Calculated properties

Ca2AlCrO5 (space group Ima2) by HSE06 => largest magnitude of the magnetisation integrated over one Cr-centred atomic sphere 2.38 Bohr magnetons
Ba2S4Si (space group #11) by r²SCAN+rVV10 => ρ 3.84 g/cm^3, signed distance to the hull of all other phases (positive above) -39 meV/atom, cohesion energy 5.00 eV per atom [lab value: Ba2S4Si (orthorhombic, Pnma): density 3.936 g/cm³ (single crystal, X-ray density)]